First-principles data

| Compound | Space group | System | Method | Remark | Result |
|---|---|---|---|---|---|
| Ir₃Ti₂Hf₃ | P6₃/mcm, no. 193 | - | r²SCAN | - | η_Q(Hf) 0.96; electric field gradient (EFG) V_zz at titanium nuclei 3.09 ×10²¹ V/m²; η_Q(Ti) 0.00 |
| Pb₅AgBr₁₂ | C2/m, no. 12 | - | r2SCAN+rVV10 | - | maximum spin moment within an atomic sphere 0.31 μB |
| Li₄Ge₉O₂₀ | I4₁/a, no. 88 | - | r2SCAN+U | - | bulk modulus B 61 GPa |
| AgRuY₄ | F-43m, no. 216 | - | r²SCAN | - | interband contribution to ε_2 at 0.5 eV 59; interband contribution to ε_2 at 0.75 eV 34; interband contribution to ε_2 at 1 eV 38; interband contribution to ε_2 at 1.25 eV 30; interband contribution to ε_2 at 1.5 eV 24; interband contribution to ε_2 at 2 eV 24 |
| Ni₃Te₄ | R-3m, no. 166 | external pressure of 15 GPa | PBEsol+DMFT | - | long-time d-shell moment in the paramagnet (maximum over sites) 0.101 μB; max. instantaneous d moment 0.977 μB; quasiparticle mass enhancement 1/Z 1.220 |
| Pa₃MgRb₃S₈ | R-3m, no. 166 | - | r2SCAN+rVV10 | - | electronic DOS at the Fermi energy 0.50 per eV per atom |
| AuBeAgSiTe₄ | I-4, no. 82 | temperature: 600, bands: hse06, carriers: electrons, doping: 19 | phonons at Γ and the response to a field (r2SCAN) | - | ε_static as supplied to AMSET 13.6; polar phonon effective energy ħω_eff 12 meV |
| In₃La₂Ge₃ | Cm, no. 8 | spin polarisation off | r²SCAN | - | formation energy per atom -0.51 eV atom⁻¹ |
| R-3c Al2O3(01-12) on Pnma BaSi2O5(100) | - | - | r2SCAN+rVV10 with HSE06 band edges | - | valence band discontinuity ΔE_v (positive if higher in Al₂O₃) 1.15 eV; conduction band discontinuity ΔE_c (positive if higher in Al₂O₃) 2.67 eV |
| Al₂ZnSe₂S₂ | C2, no. 5 | - | r²SCAN | - | elastic modulus c46 0.0 GPa |
| TiP₂O₇ | Pa-3, no. 205 | - | r²SCAN | - | occupation n_3d per Ti atom 1.9; centre of gravity of the occupied Ti 3d states with respect to the top of the valence band -4.01 eV; occupation n_3p per P atom 1.0; centre of gravity of the occupied P 3p states with respect to the top of the valence band -5.38 eV; occupation n_2p per O atom 5.0; centre of gravity of the occupied O 2p states with respect to the top of the valence band -2.89 eV |
| Sn₂CrBaF₈ | P-1, no. 2 | at 300 kelvin | r2SCAN+U+rVV10 | - | cubic-to-harmonic force ratio in percent at classical thermal displacements 22; 4ph percentage of the scattering rate of heat-carrying modes 13; percentage contribution of tunneling to thermal conductivity 33 |
| V₃TiTe₈ | R-3m, no. 166 | - | r2SCAN+rVV10 | - | magnetization 0.15 T; DOS spin polarization at E_F 53 % |
| In₂Se₂S | I4₁md, no. 109 | Se monovacancy (V_Se), growth conditions most conducive to defect formation | r2SCAN+rVV10 with HSE06 band edges | - | E_form (E_F at midgap) 1.27 eV |
| NiAcC₂ | Amm2, no. 38 | - | GGA-PBEsol | - | bulk modulus B 136 GPa |
| SrCaSi | Pnma | - | r²SCAN | - | shear modulus of elasticity 25.0 GPa; modulus of elasticity 61.2 GPa; negative ratio of transverse to axial strain 0.23; theoretical density 2.85 g/cm3; K 37.0 GPa; universal anisotropic index 0.19 |
| Al₂GaRbBr₈ | R-3, no. 148 | - | r2SCAN+rVV10 | - | effective mass of holes in the a–b plane 2.5 m_e; hole effective mass along [001] 11 m_e |
| amorphous O-Hf-Si (16.7 at.% Hf and 16.7 at.% Si, balance O) | - | substitutional Ta on the Hf site (Ta_Hf) | HSE | this method failed its lab check; a learned potential made the glass | SD of the (+1/0) level above E_V over sites 0.43 eV; SD of the (0/-1) level above E_V over sites 0.34 eV; SD of the (+1/-1) level above E_V over sites 0.33 eV |
| Pu₂NpRb₂Se₆ | C2/m, no. 12 | - | r2SCAN+rVV10 | - | conduction-band effective mass along b 4.0 m_e; a-axis electron effective mass 4.6 m_e |
| Zr₂PuMg₃N₆ | C2/m, no. 12 | - | r²SCAN | - | effective DOS N_v (T = 300 K) 1.7e+20 per cm³; VB1–VB2 splitting in the spin channel of the VBM 0.11 eV; absolute energy difference between the majority- and minority-spin VBMs 0.88 eV |
| MoWNb | Fmm2, no. 42 | - | r²SCAN | - | electric field gradient (EFG) V_zz at niobium nuclei 3.96 ×10²¹ V/m²; η_Q(Nb) 0.41; magnitude of e²qQ/h at the Nb site 30.6 MHz; highest-frequency Nb NQR line 5.03 MHz; electric field gradient (EFG) V_zz at tungsten nuclei -5.34 ×10²¹ V/m²; η_Q(W) 0.54 |
| Ga₄Sc₃HfSb₄ | I4mm, no. 107 | - | r²SCAN | - | mean density of states in a window of roughly ±0.4 eV centred on E_F 0.402 states/eV per atom |
| PuMnAl2 | Cmcm | - | r²SCAN | - | formation energy per atom -0.39 eV atom⁻¹ |
| monazite-type LaAsO4 | P21/c | - | r²SCAN | - | calculated energy gap 5.14 eV |